Ag6Cu in R-3
functional: r2SCAN
unit-cell volume (hexagonal axes): 346.7 Å³
number of formula units Z: 3
volume per atom: 16.51 Å³

intermetallic TiNb5Mo4Co2 in I4mm
functional: HSE06
unit-cell volume: 373.4 Å³
number of formula units Z: 2
volume per atom: 15.56 Å³

lead metatantalate (PbTa2O6) in P-31m
functional: HSE06
unit-cell volume: 131.8 Å³
number of atoms in the cell: 9

C2 Hf3 Mo2 N3 in R3m
functional: SevenNet-l3i5 (machine-learned potential)
unit-cell volume (hexagonal axes): 340.7 Å³
number of formula units Z: 3
volume per atom: 11.36 Å³

gold (Au) in Fm-3m
functional: r2SCAN
unit-cell volume: 70.25 Å³
number of atoms in the cell: 4

potassium ruthenium oxide KRuO3 in P6_3/mmc
functional: r2SCAN
unit-cell volume: 377.4 Å³
number of atoms in the cell: 30

Pb4 Se2 Te3 Zn1 in I-4m2
functional: MACE-MPA-0 (machine-learned potential)
unit-cell volume: 824.0 Å³
number of atoms in the cell: 20

vanadium copper carbide V5CuC2 in Immm
functional: PBEsol
unit-cell volume: 174.3 Å³
number of formula units Z: 2